DFT results

[r²SCAN] Co4Ni [No. 71]: energy above hull = 28 meV/atom, cohesive energy = 4.70 eV/atom, states at Fermi level = 0.86 per eV per atom, unenhanced Sommerfeld coefficient = 10.20 mJ/(mol K²), density = 9.12 g/cm³
[r²SCAN] TaGeSi [No. 153]: energy above hull = 84 meV/atom, cohesive energy = 5.80 eV/atom, states at Fermi level = 0.40 per eV per atom, unenhanced Sommerfeld coefficient = 2.79 mJ/(mol K²), density = 10.25 g/cm³, formation energy with spin-orbit coupling = -0.299 eV/atom
[r²SCAN] Ti5SbP2 [No. 140]: energy above hull = 0.0 meV/atom, cohesive energy = 5.15 eV/atom, states at Fermi level = 0.46 per eV per atom, unenhanced Sommerfeld coefficient = 8.64 mJ/(mol K²), density = 5.56 g/cm³, formation energy with spin-orbit coupling = -1.058 eV/atom
[r²SCAN] BaLaAg2 [No. 123]: energy above hull = 23 meV/atom, cohesive energy = 3.17 eV/atom, states at Fermi level = 1.06 per eV per atom, unenhanced Sommerfeld coefficient = 9.96 mJ/(mol K²), density = 6.62 g/cm³
[r²SCAN] Sc6CBi2 [No. 225]: energy above hull = 68 meV/atom, cohesive energy = 4.61 eV/atom, states at Fermi level = 0.58 per eV per atom, unenhanced Sommerfeld coefficient = 12.33 mJ/(mol K²), density = 6.08 g/cm³, formation energy with spin-orbit coupling = -0.549 eV/atom
[r²SCAN] SrMgCu2Zn [Imm2]: energy above hull = 113 meV/atom, cohesive energy = 2.60 eV/atom, states at Fermi level = 0.49 per eV per atom, unenhanced Sommerfeld coefficient = 5.80 mJ/(mol K²), density = 5.02 g/cm³
[r²SCAN] Hf4Ru3Rh [I4/mmm]: energy above hull = 27 meV/atom, cohesive energy = 7.08 eV/atom, states at Fermi level = 0.49 per eV per atom, unenhanced Sommerfeld coefficient = 9.20 mJ/(mol K²), density = 13.73 g/cm³, formation energy with spin-orbit coupling = -0.868 eV/atom
[r²SCAN] Pt4AuIn [No. 11]: energy above hull = 51 meV/atom, cohesive energy = 5.00 eV/atom, states at Fermi level = 0.61 per eV per atom, unenhanced Sommerfeld coefficient = 8.64 mJ/(mol K²), density = 18.58 g/cm³, formation energy with spin-orbit coupling = -0.220 eV/atom
[r²SCAN] La6Ge2Bi [Immm]: energy above hull = 94 meV/atom, cohesive energy = 4.47 eV/atom, states at Fermi level = 0.72 per eV per atom, unenhanced Sommerfeld coefficient = 15.21 mJ/(mol K²), density = 6.87 g/cm³, formation energy with spin-orbit coupling = -0.724 eV/atom
[r²SCAN+U] Sr2La2Mn4O11 [No. 139]: energy above hull = 46 meV/atom, states at Fermi level = 0.07 per eV per atom, unenhanced Sommerfeld coefficient = 3.0 mJ/(mol K²), density = 5.99 g/cm³
[r²SCAN+rVV10] Ba2AuTeSe5 [No. 36]: energy above hull = 73 meV/atom, cohesive energy = 3.75 eV/atom, states at Fermi level = 0.20 per eV per atom, unenhanced Sommerfeld coefficient = 4.32 mJ/(mol K²), density = 6.38 g/cm³, formation energy with spin-orbit coupling = -1.052 eV/atom
[r²SCAN] MgPd6As4 [P-6m2]: energy above hull = 53 meV/atom, cohesive energy = 3.84 eV/atom, states at Fermi level = 0.43 per eV per atom, unenhanced Sommerfeld coefficient = 11.0 mJ/(mol K²), density = 8.78 g/cm³
[r²SCAN] Sc4MgAgGa2 [No. 166]: energy above hull = 34 meV/atom, cohesive energy = 3.74 eV/atom, states at Fermi level = 0.73 per eV per atom, unenhanced Sommerfeld coefficient = 13.76 mJ/(mol K²), density = 4.73 g/cm³
[r²SCAN+rVV10] MnSbTe4 [C2/m]: energy above hull = 59 meV/atom, cohesive energy = 2.91 eV/atom, states at Fermi level = 0.49 per eV per atom, unenhanced Sommerfeld coefficient = 6.90 mJ/(mol K²), density = 6.56 g/cm³, formation energy with spin-orbit coupling = -0.202 eV/atom
[r²SCAN] KAm2F8 [No. 12]: energy above hull = 0.0 meV/atom, cohesive energy = 4.82 eV/atom, states at Fermi level = 0.78 per eV per atom, unenhanced Sommerfeld coefficient = 20.4 mJ/(mol K²), density = 6.78 g/cm³, formation energy with spin-orbit coupling = -3.750 eV/atom
[r²SCAN] Ru2TaSn [No. 139]: energy above hull = 26 meV/atom, cohesive energy = 6.27 eV/atom, states at Fermi level = 0.37 per eV per atom, unenhanced Sommerfeld coefficient = 3.48 mJ/(mol K²), density = 12.97 g/cm³, formation energy with spin-orbit coupling = -0.323 eV/atom
[r²SCAN] ScHfRhZn [No. 99]: energy above hull = 33 meV/atom, cohesive energy = 4.97 eV/atom, states at Fermi level = 0.75 per eV per atom, unenhanced Sommerfeld coefficient = 7.04 mJ/(mol K²), density = 9.26 g/cm³, formation energy with spin-orbit coupling = -0.645 eV/atom
[r²SCAN] Nb3W3Mo2 [No. 71]: energy above hull = 15 meV/atom, cohesive energy = 6.89 eV/atom, states at Fermi level = 0.46 per eV per atom, unenhanced Sommerfeld coefficient = 8.64 mJ/(mol K²), density = 12.88 g/cm³, formation energy with spin-orbit coupling = -0.075 eV/atom
[r²SCAN] BaCaZn17 [No. 160]: energy above hull = 63 meV/atom, cohesive energy = 1.70 eV/atom, states at Fermi level = 0.33 per eV per atom, unenhanced Sommerfeld coefficient = 14.8 mJ/(mol K²), density = 6.77 g/cm³
[r²SCAN] Ni2PtCu [No. 65]: energy above hull = 54 meV/atom, cohesive energy = 4.78 eV/atom, states at Fermi level = 0.85 per eV per atom, unenhanced Sommerfeld coefficient = 8.04 mJ/(mol K²), density = 12.86 g/cm³, formation energy with spin-orbit coupling = -0.059 eV/atom
[r²SCAN] BaPt4In4 [No. 137]: energy above hull = 26 meV/atom, cohesive energy = 4.51 eV/atom, states at Fermi level = 0.48 per eV per atom, unenhanced Sommerfeld coefficient = 10.26 mJ/(mol K²), density = 11.14 g/cm³, formation energy with spin-orbit coupling = -0.656 eV/atom
[r²SCAN] fcc RhH: energy above hull = 73 meV/atom, cohesive energy = 3.84 eV/atom, states at Fermi level = 0.50 per eV per atom, unenhanced Sommerfeld coefficient = 2.36 mJ/(mol K²), density = 10.63 g/cm³
[r²SCAN] ZrPd5As [No. 123]: energy above hull = 0.0 meV/atom, cohesive energy = 4.81 eV/atom, states at Fermi level = 0.37 per eV per atom, unenhanced Sommerfeld coefficient = 6.09 mJ/(mol K²), density = 10.13 g/cm³
[r²SCAN] Au4GaSnSb2 [No. 139]: energy above hull = 59 meV/atom, cohesive energy = 3.16 eV/atom, states at Fermi level = 0.40 per eV per atom, unenhanced Sommerfeld coefficient = 7.60 mJ/(mol K²), density = 11.36 g/cm³, formation energy with spin-orbit coupling = -0.053 eV/atom